Simulation summary

Crystal & Symmetry & Method & ⟨γ⟩_Wulff (MLIP-relaxed slabs, not DFT-relaxed) [J/m²] & Surface area share of the dominant form in the equilibrium morphology (slabs relaxed by ML potential, not DFT) [%] & Flatness of the equilibrium crystal shape from slabs relaxed with a machine-learning potential rather than DFT & Elongation of the equilibrium crystal shape from slabs relaxed with a machine-learned potential rather than DFT & Wulff shape sphericity (MLIP-relaxed slabs, no DFT relaxation) \\
\hline
Sc$_{4}$ZnS$_{2}$ & Cmcm & a learned potential, on slabs that it relaxed and DFT didn't & 1.27 & 48 & 1.032 & 1.08 & 0.92 \\